## ordered Hf0.25Zr0.75N (space group Pm-3m)
r2SCAN meta-GGA results
square root of the Fermi-surface average of v_F²: 10.61 10⁵ m/s
plasma frequency for light polarized along a: 8.80 eV
unscreened plasma frequency along b: 8.80 eV
ω_p,c: 8.80 eV

## Cu2Te3 (space group C2/m)
r2SCAN meta-GGA results
square root of the Fermi-surface average of v_F²: 5.98 10⁵ m/s
plasma frequency for light polarized along a: 3.44 eV
unscreened plasma frequency along b: 4.27 eV
ω_p,c: 4.19 eV
in-plane ⟨ω_p⟩ (r2SCAN): 3.88 eV

## ZrSc (space group P-6m2)
r2SCAN meta-GGA results
square root of the Fermi-surface average of v_F²: 2.86 10⁵ m/s
plasma frequency for light polarized along a: 3.38 eV
unscreened plasma frequency along b: 3.38 eV
ω_p,c: 3.20 eV

## HgBiBa2O6 (space group Fm-3m)
r2SCAN meta-GGA results
square root of the Fermi-surface average of v_F²: 5.85 10⁵ m/s
plasma frequency for light polarized along a: 3.39 eV
unscreened plasma frequency along b: 3.39 eV
ω_p,c: 3.39 eV